{"compound": "CaNb2S6", "space_group": "#12", "system": "-1% uniaxial strain along [100]", "method": "r2SCAN", "calculated minimum vertical band gap [eV]": 1.333}
{"compound": "Cu5GePt2", "space_group": "#55", "method": "r2SCAN", "calculated electronic band gap E_g with SOC included [eV]": 0.00}
{"compound": "CsI4In2Tl", "space_group": "#10", "system": "+0.5% uniaxial strain along [010]", "method": "r2SCAN", "mean clamped-ion dielectric constant": 4.715, "mean long-wavelength refractive index": 2.171}
{"compound": "SrAg2SnSi", "space_group": "I4mm", "method": "r2SCAN", "principal EFG component V_zz at the Sr site [×10²¹ V/m²]": 1.58, "(V_xx − V_yy)/V_zz at the Sr site": 0.00, "modulus of the strontium nuclear quadrupole coupling e²Qq/h [MHz]": 11.7, "frequency of the uppermost Sr NQR line [MHz]": 1.95, "principal EFG component V_zz at the Ag site [×10²¹ V/m²]": 3.13, "(V_xx − V_yy)/V_zz at the Ag site": 0.49}
{"compound": "In3Mg2Rh", "space_group": "#51", "system": "neutral magnesium-on-indium antisite (Mg(In)) (8-fold site), 24-atom cell, from the pure elements", "method": "SCAN", "remark": "doubtful: it includes the strain energy of another functional's geometry", "formation energy [eV]": 0.24}
{"compound": "CmCl3(0001)", "space_group": "#176", "system": "4.1 Å film", "method": "optPBE-vdW", "largest atomic spin magnetic moment [μ_B]": 6.734}
{"compound": "MgPd3Al2", "space_group": "P4/mmm", "system": "(100) surface, ending in half a plane of Pd over MgAl2", "method": "r2SCAN", "direction-averaged surface stress (tensile positive) [N/m]": 2.0}
{"compound": "AcFS", "space_group": "#129", "system": "actinium-site cerium (Ce(Ac))", "method": "r²SCAN with HSE06 band edges", "transition level ε(+/0) measured from the VBM [eV]": 0.91, "transition level ε(+/0) measured down from the CBM [eV]": 2.01}
{"compound": "Ag2AlF7Zn", "space_group": "#74", "method": "r2SCAN", "2p orbital population per F atom (occupied states)": 5.7, "occupied F 2p band center relative to the valence band maximum [eV]": -4.25}
{"compound": "GeAsSe glass (atomic ratio Ge:As:Se = 40:17:43)", "method": "r²SCAN+rVV10", "remark": "a learned potential made the glass; this method failed its lab check; its conductivities tend to be low", "600 K thermal conductivity by the Allen-Feldman (AF) method [W/(m K)]": 0.191}
{"compound": "Bi2NiRuZr2", "space_group": "#122", "system": "at 300 K", "method": "r2SCAN", "a-axis lattice thermal conductivity of a single 100 nm grain [W/(m K)]": 5.8, "lattice thermal conductivity along the b axis within a single 100 nm grain [W/(m K)]": 5.8, "lattice thermal conductivity along the c axis within a single 100 nm grain [W/(m K)]": 5.3}
{"compound": "GaNi2Sc2", "space_group": "#71", "method": "r2SCAN", "ρλ along the worst axis [×10⁻¹⁶ Ω m²]": 35.8}
{"compound": "GeI3", "space_group": "#148", "method": "G0W0+BSE", "E_b (lowest direct exciton) [eV]": 1.126, "energy of the lowest optically active exciton [eV]": 3.015, "refractive index at λ = 589 nm from the Bethe–Salpeter equation": 2.099}
{"compound": "Nb2NiS5", "space_group": "#63", "method": "r²SCAN+rVV10", "wavelength of the reflectance dip [nm]": 510, "R_min at the reflectivity dip [%]": 36}
{"compound": "metatelluric acid", "space_group": "#14", "method": "r²SCAN+D4", "layer exfoliation energy [meV Å⁻²]": 20.2}
{"compound": "Mg4CuGa", "space_group": "I422", "system": "at 6 GPa", "method": "PET-MAD-S 1.6 (machine-learned potential)", "mean atomic volume [A^3/atom]": 17.2}